Task: estimate the r2SCAN meta-GGA result for AgCrTaS₄ in Imma, orthorhombic.
Answer: density of states at the Fermi energy including spin-orbit interaction 0.36 per eV per atom

Task: estimate the r2SCAN+rVV10 result for NiMn2Te3 in P21/m.
Answer: density of states at the Fermi energy including spin-orbit interaction 0.38 per eV per atom

Q: What does r2SCAN meta-GGA give for CaYPt in Pnma, orthorhombic?
A: The density of states at the Fermi energy including spin-orbit interaction is 0.82 per eV per atom and the SOC-corrected cohesive energy is 4.67 eV per atom.

Task: estimate the r2SCAN meta-GGA result for HfZrCu₂Ga₂ in P6̄m2, hexagonal.
Answer: density of states at the Fermi energy including spin-orbit interaction 0.23 per eV per atom

Task: estimate the r2SCAN meta-GGA result for V₂Pt₉Ag in P4/mmm, tetragonal.
Answer: density of states at the Fermi energy including spin-orbit interaction 0.90 per eV per atom

Q: What does r2SCAN meta-GGA give for Pt₂Cu₂Au in Cmmm, orthorhombic?
A: The density of states at the Fermi energy including spin-orbit interaction is 0.65 per eV per atom.

Task: estimate the r2SCAN meta-GGA result for Zr₄RuBi₂ in I4/mcm, tetragonal.
Answer: density of states at the Fermi energy including spin-orbit interaction 0.76 per eV per atom

Task: estimate the r2SCAN meta-GGA result for HfNbFe₂ in Fm3̄m, cubic.
Answer: density of states at the Fermi energy including spin-orbit interaction 0.66 per eV per atom and SOC-corrected cohesive energy 5.44 eV per atom

Task: estimate the r2SCAN meta-GGA result for Sr₂Pd₄CuSb₃ in P4̄m2, tetragonal.
Answer: density of states at the Fermi energy including spin-orbit interaction 0.46 per eV per atom

Q: What does r2SCAN meta-GGA give for HfMnGa in P6₃/mmc, hexagonal?
A: The density of states at the Fermi energy including spin-orbit interaction is 0.41 per eV per atom.

Task: estimate the r2SCAN meta-GGA result for BaPtAl₃ in I4mm, tetragonal.
Answer: density of states at the Fermi energy including spin-orbit interaction 0.48 per eV per atom

Q: What does r2SCAN meta-GGA give for Ba₄MgSbO₈ in Cmmm, orthorhombic?
A: The density of states at the Fermi energy including spin-orbit interaction is 0.30 per eV per atom.

Q: What does r2SCAN meta-GGA give for TiIr₄Al₃ in I4/mmm, tetragonal?
A: The density of states at the Fermi energy including spin-orbit interaction is 0.31 per eV per atom and the SOC-corrected cohesive energy is 6.14 eV per atom.

Q: What does r2SCAN meta-GGA give for Ti₂Nb₁₀InSn₃ in Pmmm, orthorhombic?
A: The density of states at the Fermi energy including spin-orbit interaction is 1.31 per eV per atom.

Task: estimate the r2SCAN meta-GGA result for Y2Pd2Pt4Si in I4/mmm.
Answer: density of states at the Fermi energy including spin-orbit interaction 0.45 per eV per atom

Q: What does r2SCAN meta-GGA give for La₄CoAu in C2/c, monoclinic?
A: The density of states at the Fermi energy including spin-orbit interaction is 0.97 per eV per atom.